With r2SCAN, we obtain for Al1 Nd1 Pt1 (space group Pnma, orthorhombic) a resistivity at 300 K (a) of 56 μΩ cm, a resistivity at 300 K (b) of 49 μΩ cm and a resistivity at 300 K (c) of 98 μΩ cm.
Calculations on 6H-perovskite Ba3TiIr2O9 with r2SCAN yield a resistivity times mean free path along worst axis of 144 ×10⁻¹⁶ Ω m² and a spin polarisation of current of -100 %.
With r²SCAN+rVV10, we obtain for Ac1 Cl6 K1 Pb1 (space group P42nm, tetragonal) an electrons per atom (filled shells, Ac 5f) of 0.4, a band centre from the valence band top (filled shells, Ac 5f) of -1.18 eV, an electrons per atom (filled shells, Cl 3p) of 5.5 and a band centre from the valence band top (filled shells, Cl 3p) of -1.35 eV.
With r2SCAN, we obtain for Pd3Pt12Ga (space group P4/mmm) a calculated band gap with spin-orbit coupling of 0.00 eV.